First-principles data

## CaZrO3 in R-3c
DFT-PBEsol results
volume of the conventional unit cell (hexagonal axes): 390.6 Å³
number of formula units Z: 6

## rhombohedral CaSn2As2 in R-3m
r2SCAN+rVV10 results
unit cell volume (hexagonal axes, 15 atoms): 389.1 Å³
volume per atom: 25.94 Å³

## trigonal Ge2Sn in P-3m1
DFT-PBE results
unit cell volume: 168.3 Å³
number of atoms in the cell: 6

## monoclinic WIr3Si4 in Pm
DFT-r2SCAN results
cell volume (Z = 1): 112.0 Å³